[DFT-PBEsol] Sc3AlO [Pmmm]: unit cell volume (Z = 1) = 83.57 Å³, volume per atom = 16.71 Å³
[DFT-PBE] orthorhombic Mo1 O9 W2 [Cmmm]: unit cell volume (Z = 2) = 368.2 Å³
[r2SCAN+D3(BJ)] trigonal Sn1 Te4 Zr1 [P3̄m1]: volume of the unit cell (Z = 1) = 191.3 Å³
[vdW-DF3-opt1] Ca3SnSe4 [P4/mmm]: conventional cell volume (8 atoms) = 206.7 Å³
[DFT-r2SCAN] TiV2N [I4/mmm]: conventional cell volume = 94.08 Å³, number of formula units Z = 2
[DFT-r2SCAN] ScRh16Pt7 [Cm]: conventional cell volume (48 atoms) = 688.3 Å³
[PBE+D3] rhombohedral Sb₂Se₃: cell volume V (hexagonal axes) = 409.3 Å³, number of formula units Z = 3, volume per atom = 27.29 Å³
[optB88-vdW] cubic Bi1 Ca6 N2 Sb1 [Fm3̄m]: unit cell volume = 933.4 Å³, number of formula units Z = 4
[DFT-PBEsol] cubic Zn1 Zr1 [Pm3̄m]: conventional cell volume (2 atoms) = 35.78 Å³, volume per atom = 17.89 Å³
[rVV10] litharge (PbO): unit-cell volume (Z = 2) = 83.12 Å³
[DFT (LDA)] Mo3Ag [P2/m]: unit cell volume (4 atoms) = 61.25 Å³
[DFT-r2SCAN] cubic perovskite BaGeO3 [Pm-3m]: cell volume = 60.26 Å³, number of formula units Z = 1, volume per atom = 12.05 Å³